DFT results

crystal & symmetry & theory & result \\
\hline
K$_2$Fe$_6$O$_{11}$ & P1 & r²SCAN+U & volume of the unit cell 271.9 Å³; number of atoms in the cell 19 \\
Mg$_4$ZnS$_5$ & R3m & DFT (PBEsol) & conventional cell volume (hexagonal axes) 655.8 Å³; number of formula units Z 3 \\
V$_2$Mo$_2$Al$_3$ & R$\bar{3}$m & PET-OMAD-S (machine-learned potential) & unit cell volume (hexagonal axes, 21 atoms) 299.5 Å³; volume per atom 14.26 Å³ \\
WRu$_3$N$_4$ & P$\bar{3}$m1 & DFT (LDA) & unit cell volume (Z = 1) 76.87 Å³ \\